Simulation summary

Formula  Space group  Case  measured  Method  Remark  Result
film of cubic Ag3PO4(100) on sodalite-type Ca4Al6O13(100)  -  -  -  r²SCAN+rVV10 with HSE06 band edges  -  valence band offset ΔEv (positive if lower in the substrate) 1.15 eV; conduction band offset ΔEc (positive if lower in the substrate) -2.67 eV
HfAgZn11  C2/m  -  -  r²SCAN  -  σ_abs/V for a small spherical nanoparticle in water at λ = 400–700 nm 9.8 μm²/μm³; σ_abs/V for a small spherical nanoparticle in water at λ = 700–1350 nm 4.5 μm²/μm³
Mg6RhGa2  P-62m  -  -  r²SCAN  -  EFG Vzz (Ga) 7.31 ×10²¹ V/m²; Ga-site field-gradient asymmetry parameter 0.00; modulus of the gallium nuclear quadrupole coupling e²Qq/h 30.2 MHz; max. NQR freq. (Ga) 15.1 MHz
film of tetragonal BaHfN2(001) on cubic ZnGa2O4(100)  -  -  -  r²SCAN+rVV10  -  shortest interatomic distance across the interface 1.89 Å; interface dipole Δ -3.03 eV
CuAlTe2  I-42d  -2.25% uniaxial strain along [001], other dimensions held  -  HSE06  -  conduction-band effective mass 0.40 mₑ
cotunnite-type barium fluoride  -  O incorporated on the F sublattice, site 4c at 0.36 0.25 0.43  -  r²SCAN with HSE06 band edges  -  zero-phonon line for electron capture in charge state 0 4.95 eV; lattice relaxation energy for electron capture by the 0 charge state 1.40 eV; mean phonon energy ħω for electron capture at q = 0 29 meV; HR factor S, lower limit (e⁻ capture, charge state 0) 48.9; photoluminescence peak energy for radiative recombination of a conduction-band electron with the defect in charge state 0 3.55 eV
Co2FeSi  Fm-3m  (110) surface  -  RPBE  on (110), nearest to Fe  RPBE energy barrier for dissociative chemisorption of H2(g) 0.08 eV
Zr3PtPd2Al3(10-10) slab  P-62m  6.0 Å film  -  WC  -  calculated electronic band gap 0.00 eV
BaMgF6  C2/m  -  -  r²SCAN with spin–orbit coupling  -  anisotropy constant K 0.033 MJ/m³; magnetic anisotropy energy (MAE) 0.0061 meV per magnetic atom; total spin magnetisation (μ₀M_spin) 0.20 T
platinum containing dissolved magnesium at 500 kelvin  -  -  -  r²SCAN  -  intergranular segregation free energy 0.024 eV; minimum segregation energy -0.188 eV; solute misfit volume -0.526 Å3
Ac2FeInO6  C2/m  -  -  r²SCAN with spin–orbit coupling  -  magnetic anisotropy energy (MAE) 0.13 meV per magnetic atom
Y2RuIrGe2  Pmc21  -  -  r²SCAN  -  D(EF) with spin-orbit interaction 0.44 per eV per atom
Ni(001) on ZrO2(101) (tetragonal zirconia structure)  -  -  Ni on ZrO2: work of adhesion = 0.9 J/m² (liquid metal)  r²SCAN+rVV10  this method failed a lab check: a work of adhesion's change between two substrates  reversible work per unit area to separate the interface into two free surfaces 1.68 J/m^2; adhesion work (no more than twice the surface energy of the metal) 1.68 J/m^2; Young contact angle θY 115 degrees
CdAl2GeN4  Pmn2_1  -  -  r²SCAN+rVV10  -  formation energy -0.90 eV atom⁻¹
Sc2SiGeO7  Cm  -0.75% biaxial strain in the (001) plane  -  r²SCAN  -  lowest Γ-point phonon frequency excluding acoustic modes (imaginary reported as negative) 112.1 cm^-1; average ε∞ 3.450; zero-frequency electronic refractive index (directional average) 1.857
Sc2Bi  P4/nmm  -  -  r²SCAN  -  mean Bader charge on scandium atoms 1.01 e; mean Bader charge on bismuth atoms -2.01 e
KVWO6  Ima2  -  -  PBE+U  -  average volume per atom 14.9 Å³ per atom
Ag on a SiGe(001) substrate  -  -  -  r²SCAN with HSE06 band edges  -  Schottky barrier to the conduction band 0.79 eV; Schottky barrier to the valence band 0.25 eV
BaMg2Se3  Immm  -  -  r²SCAN+rVV10  -  modulus of the magnesium nuclear quadrupole coupling e²Qq/h 2.50 MHz; max. NQR freq. (Mg) 0.750 MHz
LaAu3Ga4  P4/mmm  -  -  r²SCAN  -  reflectance trough wavelength 630 nm; reflectivity at the bottom of the spectral dip 54 %
ZrIr3  P63/mmc  -  -  r²SCAN  -  Zr-4d N(EF) per eV per Zr atom 0.65; Ir-5d N(EF) per eV per Ir atom 0.46
CrCo2CuN  P4/mmm  -  -  PBEsol  -  ρ 8.048 g/cm^3; average nearest-neighbour interatomic distance 2.005 Å; lattice parameter a 3.694 Å; c-axis lattice parameter 3.741 Å; mean bond length between the Cu site and its 12 nearest neighbours 2.623 Å
LaCo2Si  P6_3/mmc  -  -  r²SCAN  -  total magnetic moment per atom 0.70 μ_B/atom
CdSb  Pbca  on the r2SCAN+rVV10 structure  -  r²SCAN0  -  calculated smallest direct gap 1.55 eV
amorphous W0.7B0.17Si0.13  -  -  -  r²SCAN  a learned potential made the glass  300 K resistivity by the Kubo-Greenwood (KG) method 165 micro-ohm cm
Sr3Pt4As4  Pmmm  -  -  r²SCAN  -  Pt–As nearest-neighbor distance 2.43 Å; Sr–Pt nearest-neighbor distance 3.24 Å; Sr–As nearest-neighbor distance 3.25 Å
Ge10Si7  R-3m  -  -  HSE06  -  calculated smallest direct gap 1.64 eV; calculated fundamental gap including spin–orbit effects 1.64 eV; ρ 3.62 g/cm^3; E_hull (compound itself excluded from the hull) 53 meV/atom
rhombohedral CsGeBr3  R3m  -  -  r²SCAN+rVV10 and r²SCAN  -  mean energy of the longitudinal polar phonons 20 meV
In0.75Al0.25P/InAs0.1875P0.8125 heterojunction grown on InP(001)  -  -  -  HSE06 with spin–orbit coupling  -  conduction band offset ΔEc (positive if lower in the first layer) -0.419 eV; valence band offset ΔEv (positive if lower in the second layer) -0.174 eV; calculated bandgap of the first layer 1.759 eV; calculated bandgap of the second layer 1.166 eV
NiRu2Ga3  Cmmm  -  -  r²SCAN  -  σ_abs/V for a small spherical nanoparticle in water at λ = 400–700 nm 16 μm²/μm³; σ_abs/V for a small spherical nanoparticle in water at λ = 700–1350 nm 6.2 μm²/μm³
AgCuF6  R-3  -1.2% biaxial strain in the (11-20) plane  -  r²SCAN  -  average volume per atom 12.2 Å³ per atom
AgCd2AlO4  I-42m  interstitial H  -  r²SCAN with HSE06 band edges  -  ε(+/0) − Ev 1.34 eV; Ec − ε(+/0) 0.02 eV